First-principles data

Sc4NiPd (F-43m) by DFT-r2SCAN => energy above hull 0.0 meV/atom, cohesive energy 4.65 eV/atom, states at Fermi level 1.26 per eV per atom, unenhanced Sommerfeld coefficient 17.88 mJ/(mol K²), density 4.96 g/cm³
AgGa2Se4 (P-42m) by r²SCAN+rVV10 => energy above hull 61 meV/atom, cohesive energy 3.34 eV/atom, states at Fermi level 0.48 per eV per atom, unenhanced Sommerfeld coefficient 7.98 mJ/(mol K²), density 5.37 g/cm³
vanadium antimonate (VSbO4) (I41md) by DFT-r2SCAN => isochoric heat capacity (50 K) 7.8 J/(mol K), isochoric heat capacity (100 K) 33.6 J/(mol K), isochoric heat capacity (200 K) 81.0 J/(mol K), isochoric heat capacity (298 K) 108.0 J/(mol K), isochoric heat capacity (600 K) 136.8 J/(mol K), isochoric heat capacity (1000 K) 144.6 J/(mol K)
LuNi4Sn (F-43m) by DFT-r2SCAN => energy above hull 8 meV/atom, cohesive energy 4.73 eV/atom, states at Fermi level 0.69 per eV per atom, unenhanced Sommerfeld coefficient 9.84 mJ/(mol K²), density 10.56 g/cm³, formation energy with spin-orbit coupling -0.367 eV/atom
MoRuGe (P-6m2) by PBEsol+DMFT => electronic heat capacity coefficient γ 2.631 mJ/(mol K²)
Ag2CuInS4 (I-4) by DFT-r2SCAN => isochoric heat capacity (50 K) 69.6 J/(mol K), isochoric heat capacity (100 K) 121.6 J/(mol K), isochoric heat capacity (200 K) 170.4 J/(mol K), isochoric heat capacity (298 K) 184.8 J/(mol K), isochoric heat capacity (600 K) 196.0 J/(mol K), isochoric heat capacity (1000 K) 198.4 J/(mol K)
Y2PTe (R3m) by r²SCAN+rVV10 => energy above hull 56 meV/atom, cohesive energy 5.47 eV/atom, states at Fermi level 0.49 per eV per atom, unenhanced Sommerfeld coefficient 4.64 mJ/(mol K²), density 5.41 g/cm³, formation energy with spin-orbit coupling -1.777 eV/atom
Er4Ir7Ge6 (Im-3m) by DFT-r2SCAN => vibrational entropy (50 K) 65 J/(mol K), vibrational entropy (100 K) 214 J/(mol K), vibrational entropy (200 K) 452 J/(mol K), vibrational entropy (298 K) 609 J/(mol K), vibrational entropy (600 K) 898 J/(mol K), vibrational entropy (1000 K) 1112 J/(mol K)
Am2TaVO6 (P21/c) by r²SCAN+U => energy above hull 0.0 meV/atom, states at Fermi level 0.76 per eV per atom, unenhanced Sommerfeld coefficient 17.9 mJ/(mol K²), density 10.65 g/cm³, formation energy with spin-orbit coupling -3.128 eV/atom
WPd6Pt2 (C2/m) by DFT-r2SCAN => energy above hull 0.0 meV/atom, cohesive energy 5.03 eV/atom, states at Fermi level 0.69 per eV per atom, unenhanced Sommerfeld coefficient 14.49 mJ/(mol K²), density 14.96 g/cm³, formation energy with spin-orbit coupling -0.147 eV/atom
Ti4Mn4Al (I4mm) by r²SCAN+DMFT at 600 K with a fixed double counting => magnetic ions' share of the states at the poorer edge of the gap by DMFT, taken as 0 if there is no gap or a wide band sets it 0.00 %, electronic heat capacity coefficient by DMFT 46.8 mJ/(mol K²)
SrLa3V4O16 (P-4m2) by DFT-r2SCAN => isochoric heat capacity (50 K) 94 J/(mol K), isochoric heat capacity (100 K) 233 J/(mol K), isochoric heat capacity (200 K) 384 J/(mol K), isochoric heat capacity (298 K) 461 J/(mol K), isochoric heat capacity (600 K) 552 J/(mol K), isochoric heat capacity (1000 K) 581 J/(mol K)
HfNiCuIn (F-43m) by DFT-r2SCAN => lowest optical phonon at the zone centre (negative if imaginary) 132.6 cm⁻¹, mean linear thermal expansion coefficient at 300 K 11.72 10⁻⁶/K, mean Grüneisen parameter at 300 K 2.033, heat capacity at constant pressure at 300 K 99.20 J/(mol K), entropy at 298.15 K 151.92 J/(mol K)
GePS (Pnna) by r²SCAN+rVV10 => vibrational entropy (50 K) 9.0 J/(mol K), vibrational entropy (100 K) 25.5 J/(mol K), vibrational entropy (200 K) 57.0 J/(mol K), vibrational entropy (298 K) 81.3 J/(mol K), vibrational entropy (600 K) 129.6 J/(mol K), vibrational entropy (1000 K) 167.1 J/(mol K)
NiAl2Se (R-3m) by a learned potential, harmonic, on a structure that the potential relaxed and DFT didn't => ratio of the lowest phonon gap's upper edge to its lower (1 if there is no gap) by a learned potential 1, zero-point energy by a learned potential 39.5 meV per atom, vibrational entropy at 298 K by a learned potential 116.8 J/(mol K)
Zr2NiSbP (P63/mmc), using the Zr2NiAsP cell parameters by PBEsol+DMFT => electronic heat capacity coefficient γ 3.740 mJ/(mol K²)
K2Cu3US5 (Cmcm) by DFT-r2SCAN => vibrational entropy (50 K) 45 J/(mol K), vibrational entropy (100 K) 135 J/(mol K), vibrational entropy (200 K) 280 J/(mol K), vibrational entropy (298 K) 381 J/(mol K), vibrational entropy (600 K) 565 J/(mol K), vibrational entropy (1000 K) 704 J/(mol K)
BiCo2O6 (P-31m) by r²SCAN+DMFT at 600 K => magnetic ions' share of the states at the poorer edge of the gap by DMFT, taken as 0 if there is no gap or a wide band sets it 0.00 %, electronic heat capacity coefficient by DMFT 29.25 mJ/(mol K²)
Ti3BiTe (P21/m) by DFT-r2SCAN => energy above hull 35 meV/atom, cohesive energy 4.18 eV/atom, states at Fermi level 0.58 per eV per atom, unenhanced Sommerfeld coefficient 6.80 mJ/(mol K²), density 7.34 g/cm³, formation energy with spin-orbit coupling -0.437 eV/atom
LaScTiIr2 (I-4m2) by DFT-r2SCAN => energy above hull 52 meV/atom, cohesive energy 6.23 eV/atom, states at Fermi level 0.78 per eV per atom, unenhanced Sommerfeld coefficient 9.20 mJ/(mol K²), density 9.75 g/cm³, formation energy with spin-orbit coupling -0.847 eV/atom
Mn3Ga (P4mm) by DFT-r2SCAN => energy above hull 47 meV/atom, cohesive energy 3.26 eV/atom, states at Fermi level 0.73 per eV per atom, unenhanced Sommerfeld coefficient 6.92 mJ/(mol K²), density 6.83 g/cm³ [experiment: Mn3Ga (tetragonal DO22, I4/mmm): Sommerfeld coefficient = 19 mJ/(mol K²) (polycrystal, fit below 5 K, low-temperature specific heat); Mn3Ga (tetragonal, I4/mmm): density = 7184 kg/m³ (300 K, from X-ray cell)]
NbCrN (P4/nmm) by PBEsol+DMFT => electronic heat capacity coefficient γ 3.060 mJ/(mol K²)
AgZn3Ga12 (C2/m) by DFT-r2SCAN => energy above hull 133 meV/atom, cohesive energy 2.46 eV/atom, states at Fermi level 0.33 per eV per atom, unenhanced Sommerfeld coefficient 12.3 mJ/(mol K²), density 6.75 g/cm³
maslovite (BiPtTe) by r²SCAN+rVV10, harmonic => top of the phonon spectrum by r2SCAN 153 cm⁻¹, vibrational entropy at 298 K by r2SCAN 133.2 J/(mol K), most imaginary phonon (negative, or 0 if there is none) by r2SCAN 0 cm⁻¹, root-mean-square displacement of Te along one axis at 0 K by r2SCAN 0.0361 Å, mean frequency of Te's vibrations by r2SCAN 120 cm⁻¹, mean force constant of Te by r2SCAN 118 N/m